With r2SCAN+D3(BJ), we obtain for ZnN6 (P21/c) a cell volume (28 atoms) of 377.0 Å³.

Calculations on Ga1 H6 K3 (Fm3̄m, cubic) with r2SCAN+D3(BJ) yield a cell volume (Z = 4) of 593.3 Å³ and a volume per atom of 14.83 Å³.

With PET-MAD-S 1.6 (machine-learned potential), we obtain for Cu1 Ga1 S2 (Pmn2₁, orthorhombic) a cell volume (Z = 2) of 150.7 Å³ and a volume per atom of 18.84 Å³.

With r2SCANh, we obtain for Al8 As16 Ga7 Sb1 (R3m, rhombohedral) a cell volume (hexagonal axes, 96 atoms) of 2236 Å³.

Calculations on Nb2MoRu (Fm-3m) with PET-OMat-S (machine-learned potential) yield a cell volume of 263.1 Å³, a number of atoms in the cell of 16 and a volume per atom of 16.44 Å³.

With GGA-PBEsol, we obtain for Hf1 Zn3 Zr2 (P4/mmm, tetragonal) a cell volume of 105.8 Å³ and a number of atoms in the cell of 6.

With r2SCAN+rVV10, we obtain for Ga2 Mg1 Se4 (P3̄m1, trigonal) a cell volume of 168.1 Å³ and a number of formula units Z of 1.

With GGA-PBE, we obtain for AgSn2 (Fm-3m) a cell volume of 315.3 Å³ and a number of atoms in the cell of 12.

With r2SCAN meta-GGA, we obtain for Co1 Hf1 Ni1 Ta1 (Amm2, orthorhombic) a cell volume (Z = 2) of 119.5 Å³.

With PBE0, we obtain for CsCl-type KH (Pm3̄m, cubic) a cell volume (2 atoms) of 38.98 Å³ and a volume per atom of 19.49 Å³.

With r2SCAN meta-GGA, we obtain for Ir1 Sb1 (P6₃/mmc, hexagonal) a cell volume (4 atoms) of 78.24 Å³.

With r2SCAN+rVV10, we obtain for BaAg2SnS4 (I222) a cell volume (16 atoms) of 396.0 Å³.